## tetragonal perovskite strontium zirconate
PET-OMat-S (machine-learned potential) results
cell volume: 283.9 Å³
number of atoms in the cell: 20

## triclinic CsAlSiO$_4$ (space group P1, #1)
DFT-LDA results
cell volume: 429.3 Å³
number of atoms in the cell: 28

## trigonal KIrS$_2$ (space group P$\bar{3}$m1, #164)
mBEEF results
cell volume (Z = 1): 81.00 Å³

## Zn2TeS (space group P-4m2)
DFT (r2SCAN) results
cell volume: 95.40 Å³
number of formula units Z: 1

## tetragonal CsNi$_4$P$_3$ (space group P4/mmm, #123)
DFT (r2SCAN) results
cell volume: 136.2 Å³
number of formula units Z: 1

## tetragonal HfGe$_2$N$_4$ (space group I$\bar{4}$2d, #122)
MS-PBEl results
cell volume (28 atoms): 329.4 Å³

## cubic La$_3$SiN (space group Pm$\bar{3}$m, #221)
DFT (r2SCAN) results
cell volume: 126.1 Å³
number of formula units Z: 1
volume per atom: 25.21 Å³

## C15 LuCo$_2$
DFT (r2SCAN) results
cell volume: 350.6 Å³
number of formula units Z: 8

## CoSnO3 (space group R-3)
SevenNet-l3i5 (machine-learned potential) results
cell volume (hexagonal axes): 354.1 Å³
number of atoms in the cell: 30

## La3Sc (space group Imm2)
MACE-MPA-0 (machine-learned potential) results
cell volume (Z = 2): 270.2 Å³

## AgSbS2 (space group C2/c)
MACE-MPA-0 (machine-learned potential) results
cell volume (Z = 4): 364.5 Å³
volume per atom: 22.78 Å³

## tetragonal Pb$_8$S$_3$Se$_4$Te (space group P4/mmm, #123)
DFT (PBEsol) results
cell volume: 449.0 Å³
number of formula units Z: 1
volume per atom: 28.07 Å³

## tetragonal AgSbF$_4$ (space group P4/mmm, #123)
WC results
cell volume (Z = 1): 87.72 Å³

## orthorhombic Eu$_2$PrGa$_4$Al$_7$ (space group Immm, #71)
PBE+U results
cell volume (Z = 2): 578.8 Å³

## tetragonal La$_2$FeTiO$_6$ (space group P4/mmm, #123)
DFT (PBE) results
cell volume: 122.4 Å³
number of atoms in the cell: 10

## tetragonal InAl$_2$BN$_4$ (space group P$\bar{4}$2m, #111)
DFT (r2SCAN) results
cell volume: 82.01 Å³
number of atoms in the cell: 8